Calculated properties

| Formula | Space group | Functional | Result |
|---|---|---|---|
| YZnNS | R-3m, #166 | r2SCAN+D3(BJ) | unit cell volume (hexagonal axes, Z = 6) 417.7 Å³ |
| Fe2Co2Si | R-3m, #166 | DFT (PBEsol) | unit-cell volume (hexagonal axes, Z = 3) 159.5 Å³; volume per atom 10.64 Å³ |
| AuCu2 | I41/amd, #141 | r2SCAN+rVV10+SOC | unit-cell volume 319.5 Å³; number of formula units Z 8; volume per atom 13.31 Å³ |
| CuPt3Al8 | Pm-3m, #221 | r2SCAN+rVV10 | volume of the conventional unit cell (12 atoms) 200.8 Å³; volume per atom 16.73 Å³ |